First-principles data

silver zinc aluminum telluride (AgZn2AlTe4) (I-4) (temperature: 300) was studied in Boltzmann equation in r2SCAN, where its isotropic average of the lattice thermal conductivity at 300 K at the r2SCAN level equals 4.32 W/m-K, its lattice thermal conductivity along the least conductive direction at 300 K (BTE, r2SCAN) equals 4.09 W/m-K, its max/min LTC anisotropy at 300 K (DFT-r2SCAN + BTE) equals 1.09, its average relative linewidth ⟨Γ/ω⟩ at 300 K from the r2SCAN phonon Boltzmann equation equals 1.42 % and its proportion of κL due to wave-like phonon tunnelling at 300 K (Boltzmann equation, r2SCAN) equals 1.81 %. Within Boltzmann equation in r2SCAN, BeGeN2 (P-4m2) (temperature: 300) is found to have an isotropic average of the lattice thermal conductivity at 300 K at the r2SCAN level of 116.1 W/m-K, a lattice thermal conductivity along the least conductive direction at 300 K (BTE, r2SCAN) of 67.27 W/m-K, a max/min LTC anisotropy at 300 K (DFT-r2SCAN + BTE) of 2.09, an average relative linewidth ⟨Γ/ω⟩ at 300 K from the r2SCAN phonon Boltzmann equation of 0.22 % and a proportion of κL due to wave-like phonon tunnelling at 300 K (Boltzmann equation, r2SCAN) of 0.06 %. Within Boltzmann equation in r2SCAN, MgAl4SiP6 (C222) (temperature: 300) is found to have an isotropic average of the lattice thermal conductivity at 300 K at the r2SCAN level of 49.3 W/m-K, a lattice thermal conductivity along the least conductive direction at 300 K (BTE, r2SCAN) of 43.07 W/m-K, a max/min LTC anisotropy at 300 K (DFT-r2SCAN + BTE) of 1.22, an average relative linewidth ⟨Γ/ω⟩ at 300 K from the r2SCAN phonon Boltzmann equation of 0.35 % and a proportion of κL due to wave-like phonon tunnelling at 300 K (Boltzmann equation, r2SCAN) of 0.62 %. cesium hexafluorostannate (Cs2SnF6) (P-3m1) (temperature: 300) was studied in Boltzmann equation in r2SCAN, where its isotropic average of the lattice thermal conductivity at 300 K at the r2SCAN level equals 0.90 W/m-K, its lattice thermal conductivity along the least conductive direction at 300 K (BTE, r2SCAN) equals 0.68 W/m-K, its max/min LTC anisotropy at 300 K (DFT-r2SCAN + BTE) equals 1.47, its average relative linewidth ⟨Γ/ω⟩ at 300 K from the r2SCAN phonon Boltzmann equation equals 7.79 % and its proportion of κL due to wave-like phonon tunnelling at 300 K (Boltzmann equation, r2SCAN) equals 19.11 %.